Fe3Ni (space group Fm-3m) was studied in r2SCAN, where its average energy of a set of vacancies equals 1.31 eV.

Within r2SCAN+SOC, a Sn atom occupying a Mg lattice site (SnMg) in trigonal Mg₃Pd₂PtY₃ (space group P31m, no. 157) (1 in 9) (remark: doubtful: it includes the strain energy of another functional's geometry) is found to have a substitution energy E_sub of -0.8 eV.

Within r2SCAN, triclinic F₈Hg₂LiRb (space group P1̄, no. 2) is found to have a m*_DOS (electrons) of 17 m0, a conduction band effective density of states Nc at 300 K of 1.7e+21 per cm³, an energy distance to the next-lowest conduction band with the same spin orientation of 2.98 eV, an effective mass of a hole (m*h) of 14 m0, a density of states effective mass of holes of 11 m0 and a valence band effective density of states Nv at 300 K of 9.6e+20 per cm³.

cubic TeV₃ (space group Pm3̄n, no. 223) was studied in r2SCAN, where its zz component of the V electric-field-gradient tensor in its principal axis system equals -3.37 ×10²¹ V/m², its asymmetry parameter η of the V EFG tensor equals 0.00, its modulus of the vanadium nuclear quadrupole coupling e²Qq/h equals 4.24 MHz, its maximum vanadium nuclear quadrupole resonance (NQR) frequency equals 0.909 MHz and its zz component of the Te electric-field-gradient tensor in its principal axis system equals 0.00 ×10²¹ V/m².

Within r2SCAN, orthorhombic O₆RaSb₂ (space group Cmcm, no. 63) is found to have a calculated energy band gap of 2.2 eV.

Within r2SCAN, tetragonal BCaNPd (space group P4/nmm, no. 129) is found to have an Im ε_inter at ħω = 0.5 eV of 65, an Im ε_inter at ħω = 0.75 eV of 11, an Im ε_inter at ħω = 1 eV of 2.9, an Im ε_inter at ħω = 1.25 eV of 2.5, an Im ε_inter at ħω = 1.5 eV of 5.0 and an Im ε_inter at ħω = 2 eV of 5.3.

trigonal CaNi₂P₂ (space group P3̄m1, no. 164) was studied in r2SCAN, where its first-neighbor distance r(Ni–P) equals 2.19 Å and its first-neighbor distance r(Ca–P) equals 2.89 Å.

Within r2SCAN+rVV10, monoclinic Cd₂SeTe₃Zn₂ (space group C2, no. 5) (at 300 K) is found to have a phonon thermal conductivity along the a axis of 4.4 W/m-K, a κL,b of 4.7 W/m-K and a κL,c of 4.7 W/m-K.

Within r2SCAN+rVV10, orthorhombic CaSe₄Y₂ (space group Imma, no. 74) is found to have a root-mean-square displacement of calcium atoms along a at 298 K of 0.094 Å, a √⟨u_b²⟩ of Ca at 298 K of 0.102 Å, an rms displacement of Ca along c at 298 K of 0.102 Å, a root-mean-square displacement of yttrium atoms along a at 298 K of 0.086 Å, a √⟨u_b²⟩ of Y at 298 K of 0.097 Å and an rms displacement of Y along c at 298 K of 0.090 Å.

triclinic B₄O₁₂Sc₃Y (space group P1̄, no. 2) was studied in r2SCAN, where its zz component of the Y electric-field-gradient tensor in its principal axis system equals -5.85 ×10²¹ V/m² and its asymmetry parameter η of the Y EFG tensor equals 0.31.

Within HSE06 + SOC, rhombohedral AsSiTe₃ (space group R3̄, no. 148) is found to have a Seebeck tensor component Saa at 600 K without doping of -458 μV/K, a Seebeck tensor component Saa at 900 K without doping of -214 μV/K, an undoped thermopower at 600 K with ∇T along c of -17 μV/K and an undoped thermopower at 900 K with ∇T along c of 7 μV/K.

The 193Ir Mössbauer spectrum of tetragonal B₂Ir₅Mg₂Mn (space group P4/mbm, no. 127) was studied in r2SCAN, where its site-averaged isomer shift δIS (rel. to Ir metal) equals -0.12 mm/s.

CaMnRuGe2 (space group I-4m2) (spins parallel) was studied in PBEsol, where its cell volume per atom equals 17 Å³ per atom.

Within r2SCAN+D3(BJ), laitakarite (Bi₄Se₃) (-1.5% uniaxial strain along [1-100]) (remark: without LO-TO splitting) is found to have an ω_max(Γ) of 169 cm^-1.

tetragonal Ag₂KPS₄ (space group I4̄2m, no. 121) was studied in r2SCAN, where its B0 equals 42 GPa.

BaMg3(P2O7)2 (space group P21/c) was studied in r2SCAN, where its Ba RMS displacement per axis at 298 K equals 0.088 Å, its Mg RMS displacement per axis at 298 K equals 0.079 Å, its P RMS displacement per axis at 298 K equals 0.066 Å and its O RMS displacement per axis at 298 K equals 0.086 Å.

triclinic BSe₃Sn (space group P1, no. 1) was studied in r2SCAN+rVV10 and r2SCAN, where its max. longitudinal piezo coefficient e equals 1.05 C/m2, its absolute value of the hydrostatic piezoelectric modulus dh equals 16.1 pC/N, its maximum thickness-mode electromechanical coupling coefficient k_t² equals 11.2 %, its highest electromechanical coupling k² in the thickness-shear mode equals 12.6 %, its maximum effective transverse piezoelectric stress constant of a clamped thin film equals 1.04 C/m2 and its largest energy harvesting figure of merit e31,f²/ε equals 7.4 GPa.

cubic lutetium pyrosilicate (space group Fd3̄m, no. 227) was studied in MACE-MPA-0 (machine-learned potential), where its B0 equals 224 GPa.

Within HSE06, a Co atom occupying an Al lattice site (CoAl) in hexagonal Al₃BC₃ (space group P6₃cm, no. 185) (site 6c at 0.35 0 0.89) is found to have a trap level Et − Ev (+/0) of 0.01 eV, a trap depth Ec − Et (+/0) of 2.57 eV, a trap level Et − Ev (0/−) of 0.46 eV, a trap depth Ec − Et (0/−) of 2.11 eV, a trap level Et − Ev (−/2−) of 2.30 eV and a trap depth Ec − Et (−/2−) of 0.28 eV.

an orthorhombic CuGd₂RbS₄(100) slab (space group Cmcm, no. 63) (CuGd2RbS4 termination above CuGd2RbS4) was studied in r2SCAN, where its μ_loc (topmost Gd atoms) equals 6.94 μB.

rhombohedral Ga₂O₃(0001) with a hexagonal Re(0001) overlayer was studied in r2SCAN+rVV10 (remark: this method failed a lab check: work of separation), where its work of separation equals 2.74 J/m².

Within HSE06, cubic Br₁₂Cs₄In₃Pu (space group Im3̄m, no. 229) is found to have a calculated energy band gap of 0.0 eV.

A Si atom occupying an Y lattice site neighboring a N atom occupying an O lattice site (SiY–NO) in cubic yttrium(III) oxide was studied in r2SCAN (remark: N_O–Si_Y(+5) has rearranged away from the named sites; N_O–Si_Y(+5) may not be converged), where its trap level Et − Ev (5+/4+) equals -0.23 eV.

cubic Ga₃Ge₄Pt₃ (space group Im3̄m, no. 229) was studied in r2SCAN, where its B0 equals 130 GPa.